{"compound": "orthorhombic Sr11Ca3", "space_group": "Immm", "method": "r2SCAN", "average Sr Bader charge [e]": 0.23, "average Ca Bader charge [e]": -0.75}
{"compound": "trigonal PtAl3", "space_group": "P-3m1", "method": "SG4", "atomic volume [A^3/atom]": 15.5}
{"compound": "Al2SiO5 glass", "system": "fluorine interstitial defect, ⟨…⟩ over sites", "method": "HSE06", "remark": "this method missed its lab check; a learned potential made the glass; HSE06 spreads holes too much in silica; only 2 of 6 sites gave a value", "vertical trap level above the valence band edge for q = 0 → -1 [eV]": 3.56, "vertical (Franck–Condon) 0 → -1 transition level below the CBM [eV]": 2.07}
{"compound": "LaYO3", "space_group": "Ibca", "system": "La migration by the vacancy mechanism, charge: 3, path: the easiest", "method": "r²SCAN on a learned potential's paths", "activation energy for migration solely on the moving element's own sublattice [eV]": 1.62}
{"compound": "CaAu2SnSe4", "space_group": "I222", "system": "holes", "method": "HSE06 + SOC", "thermoelectric power at 600 K and a carrier density of 1e+18 cm⁻³ [μV K⁻¹]": 548, "thermoelectric power at 600 K and a carrier density of 1e+19 cm⁻³ [μV K⁻¹]": 351, "thermoelectric power at 600 K and a carrier density of 1e+20 cm⁻³ [μV K⁻¹]": 164, "thermoelectric power at 600 K and a carrier density of 1e+21 cm⁻³ [μV K⁻¹]": 46}
{"compound": "tetragonal Ca2Ag3Zn4In", "space_group": "P-4m2", "method": "r2SCAN", "ρλ along the worst axis [×10⁻¹⁶ Ω m²]": 23.1}
{"compound": "Y2O3 glass", "system": "substitutional ytterbium impurity at the yttrium site", "method": "HSE06", "remark": "this method failed its lab check; a learned potential made the glass", "SD of the (0/-1) level above E_V over sites [eV]": 0.18}
{"compound": "tetragonal SrMg30CoO32", "space_group": "P4/mmm", "method": "HSE06", "max abs(m) in Co atomic spheres [μB]": 2.54}
{"compound": "tetragonal Mg5Ga4Al", "space_group": "P4/mmm", "method": "r2SCAN", "bare plasma frequency ω_pl [eV]": 8.99, "Fermi-surface rms average of v_F [×10⁵ m/s]": 13.0, "electrical resistivity times electron MFP [×10⁻¹⁶ Ω m²]": 8.34, "minimum unscreened plasma frequency [eV]": 7.91, "maximum plasma energy ħω_p [eV]": 9.49, "ρλ product along the best axis [×10⁻¹⁶ Ω m²]": 7.67}
{"compound": "CsLiCdS2", "space_group": "I-4m2", "method": "PBEsol", "E_f [eV/atom]": -1.11}
{"compound": "monoclinic Rb3Na2LiI6", "space_group": "C2/m", "method": "r²SCAN+rVV10", "average Rb Bader charge [e]": 0.81, "average Na Bader charge [e]": 0.87, "average Li Bader charge [e]": 0.92, "average I Bader charge [e]": -0.85}
{"compound": "tetragonal NaLaGeO4", "space_group": "P4/nmm", "method": "HSE06", "computed E_g (direct) [eV]": 3.873}
{"compound": "Ta3NbCo8", "space_group": "P-4m2", "method": "r2SCAN", "density of states within about 0.4 eV of the Fermi energy [states/eV per atom]": 1.002, "degree of spin polarisation around E_F [%]": 3.62, "maximum local spin moment [μB]": 1.527}
{"compound": "P-gold monobromide", "method": "r²SCAN + SOC", "Seebeck coefficient S of the undoped material at 900 K [μV K⁻¹]": 108}
{"compound": "tetragonal Ca2Rh4CuSb3", "space_group": "P-4m2", "method": "r2SCAN", "electric field gradient V_zz at Ca [×10²¹ V/m²]": 1.05, "asymmetry parameter of the electric field gradient at Ca": 0.15, "Ca quadrupolar coupling magnitude [MHz]": 1.04, "maximum calcium nuclear quadrupole resonance (NQR) frequency [MHz]": 0.222, "electric field gradient V_zz at Cu [×10²¹ V/m²]": -0.48, "asymmetry parameter of the electric field gradient at Cu": 0.00}
{"compound": "C10H8Cu3I3N2S", "space_group": "P-1", "method": "r²SCAN+rVV10", "m_e* at 8° from [10−1] [m₀]": 2.6, "electron effective mass at 12° from the b axis [m₀]": 7.1, "m_e* at 16° from [101] [m₀]": 32}